Task: estimate the PBEsol+DMFT result for Al1 Ti1 W1 [I4mm].
Answer: Sommerfeld coefficient γ 8.934 mJ/(mol K²)

Q: What does r2SCAN meta-GGA give for Au6 Si2 Y1 [P4/mmm]?
A: The ΔE$_{hull}$ is 10 meV/atom, the E$_{coh}$ per atom is 4.14 eV per atom, the N(E$_{F}$) is 0.31 per eV per atom, the unrenormalised electronic heat capacity coefficient is 6.66 mJ/(mol K²), the ρ is 13.57 g cm⁻³ and the DFT+SOC formation energy is -0.370 eV per atom.

Q: What does r2SCAN+rVV10 give for Bi2 Ga2 La5 [Cmce]?
A: The ΔE$_{hull}$ is 15 meV/atom, the E$_{coh}$ per atom is 4.48 eV per atom, the N(E$_{F}$) is 0.54 per eV per atom, the unrenormalised electronic heat capacity coefficient is 11.43 mJ/(mol K²), the ρ is 7.16 g cm⁻³ and the DFT+SOC formation energy is -0.887 eV per atom.

Task: estimate the r2SCAN meta-GGA result for S2 Sc3 Te2 [C2/m].
Answer: heat capacity at constant volume (50 K) 44.8 J/(mol K), heat capacity at constant volume (100 K) 104.3 J/(mol K), heat capacity at constant volume (200 K) 149.8 J/(mol K), heat capacity at constant volume (298 K) 162.4 J/(mol K), heat capacity at constant volume (600 K) 171.5 J/(mol K) and heat capacity at constant volume (1000 K) 173.6 J/(mol K)